DFT results

Within r2SCAN+U+rVV10, PuCu2O6 in P-1, No. 2 is found to have a magnetic moment of 0.00 μB per formula unit.
Pt4Rh3Cr2 in C2/m, No. 12 was studied in r²SCAN, where its magnetic moment equals 0.00 μB per formula unit.
Within r2SCAN+rVV10, K2BeSi5S12 in P1 is found to have a magnetic moment of 0.00 μB per formula unit.
Within r²SCAN, SnRu in P6/mmm, No. 191 (remark: the magnetic order is undecided) is found to have a magnetic moment of 0.00 μB per formula unit.
Within GGA-PBEsol, TiY10B16O3 in P-3m1, No. 164 is found to have a magnetic moment of 0.00 μB per formula unit.
Ni3Cu2SbO8 in R-3m, No. 166 was studied in GGA-PBEsol (remark: another spin order may be lower), where its magnetic moment equals 3.00 μB per formula unit.
Within r²SCAN, SnRhMnMg in I-4m2, No. 119 is found to have a magnetic moment of 4.11 μB per formula unit.
InMoO3 in Pc was studied in r²SCAN, where its magnetic moment equals 0.00 μB per formula unit.
Within r²SCAN, Bi4Ca3 in Fdd2, No. 43 is found to have a magnetic moment of 0.00 μB per formula unit.
Cr2BPS6 in P21/m, No. 11 was studied in GGA-PBE, where its magnetic moment equals 0.00 μB per formula unit.
Within r²SCAN, InTi6Sb in Pm-3, No. 200 is found to have a magnetic moment of 7.0 μB per formula unit.
Within r2SCAN+U, GaCrSnO6 in P42nm is found to have a magnetic moment of 1.00 μB per formula unit.